compound, symmetry, method, result
Ca3Al2O6 (tricalcium aluminate), "R-3, No. 148", "r2SCAN+U, scaled to measurement", Mn²⁺ emission energy (r2SCAN+U) 1.75 eV
PrRu4B4, "I41/acd, No. 142", r²SCAN, C_abs/V of a small sphere in water (400–700 nm) 12 μm²/μm³; C_abs/V of a small sphere in water (700–1350 nm) 3.4 μm²/μm³